Calculated properties

[DFT-LDA] MgAlIn2 intermetallic (No. 119), +3% biaxial strain in the (001) plane: mean atomic volume = 21.2 A^3/atom
[r²SCAN+rVV10] tetragonal CdGeAs2(110) on a cubic CdS(110) substrate: ideal work of separation = 1.14 J/m^2, d_min across the interface = 2.35 Å, interface dipole potential step = -0.22 eV
[r2SCAN meta-GGA] copper iron aluminum sulfide CuFeAlS4 (No. 91): mean Bader atomic volume of copper = 13.3 Å3, mean Bader atomic volume of iron = 9.2 Å3, mean Bader atomic volume of aluminum = 4.5 Å3, mean Bader atomic volume of sulfur = 22.3 Å3
[r2SCAN meta-GGA] MgAl5 intermetallic (No. 1): bandwidth of hyperbolic dispersion = 0.00 eV, average imaginary part of the interband relative permittivity (800–2500 nm) = 95
[r2SCAN meta-GGA] cobalt aluminum silicide Co3AlSi5 (No. 44): total magnetic moment per atom = 0.00 μ_B/atom
[r2SCAN meta-GGA] yttrium gallium germanide Y3Ga4Ge2 (No. 12): Y 4d projected DOS at the Fermi level (states/eV per Y atom) = 0.49, Ga 4s projected DOS at the Fermi level (states/eV per Ga atom) = 0.013, Ga 4p projected DOS at the Fermi level (states/eV per Ga atom) = 0.14, Ge 4s projected DOS at the Fermi level (states/eV per Ge atom) = 0.009, Ge 4p projected DOS at the Fermi level (states/eV per Ge atom) = 0.10
[r2SCAN meta-GGA] CoSbS (P213), at 600 K: frequency ω at which the normalized cumulative κ_L reaches 50% = 77 cm^-1, frequency ω at which the normalized cumulative κ_L reaches 90% = 118 cm^-1
[r2SCAN meta-GGA] Zr6NiBi2 intermetallic (No. 189), (0001) slab, Zr3Ni termination above Zr3Bi2: work function = 3.26 eV
[HSE06 hybrid DFT] C12H12N2O4 (No. 2): computed band-gap energy = 4.20 eV
[r²SCAN+rVV10] Sr2NiZn intermetallic (No. 160): relaxation strain of the exfoliated layer = 0.8 %, bulk interlayer spacing = 7.90 Å, nearest atom-pair distance across the interlayer gap = 4.54 Å
[r²SCAN with HSE06 band edges] ScBa2O3F (No. 107), Va_O defect, site 4b at 0 0.5 0.14, in the growth that favours it most (remark: further charges may be stable): defect formation enthalpy with the Fermi energy at midgap = -0.57 eV
[r2SCAN meta-GGA] Sc4FePt3 intermetallic (No. 123): density ρ = 9.80 g cm⁻³
[PET-MAD-S 1.6 (machine-learned potential)] SnZn2Te2Se2 (No. 3), at 2 GPa: frequency of the lowest Γ-point optical mode (negative values denote imaginary frequencies) = 54.19 cm^-1
[r²SCAN+U] Cr2VO5 (I41/amd): V_zz(Cr) = 2.97 ×10²¹ V/m², Cr-site field-gradient asymmetry parameter = 0.89, magnitude of C_Q(Cr) = 10.8 MHz, frequency of the uppermost Cr NQR line = 6.06 MHz, V_zz(V) = 10.5 ×10²¹ V/m², V-site field-gradient asymmetry parameter = 0.00
[r²SCAN+rVV10] C9H8N2O6 (P-1): elastic constant C44 = 12.7 GPa, elastic constant C55 = 10.0 GPa, elastic constant C66 = 15.8 GPa, elastic constant C14 = -2.8 GPa, elastic constant C15 = -5.8 GPa, elastic constant C16 = 0.7 GPa
[r²SCAN+rVV10] Pm-3m LuPd(110) on I4/mmm Dy2O2Te(103): minimum atom–atom distance between film and substrate = 2.14 Å, interface dipole barrier = 0.46 eV